| Crystal | Space group | Method | Formation enthalpy [eV per atom] | observed |
|---|---|---|---|---|
| ferric selenite (Fe2(SeO3)3) | P63/m | B3LYP | -1.11 | Fe2(SeO3)3 (phase not stated): formation enthalpy -1706.2 kJ/mol (298 K) |
| BaAg2Al6 | P4/mmm | r²SCAN | -0.12 | - |
| γ′-tetrairon nitride | Pm-3m | r²SCAN | -0.06 | formation enthalpy -11.088 kJ/mol (298 K) |
| K4IBrCl2F4 | Amm2 | r²SCAN | -2.04 | - |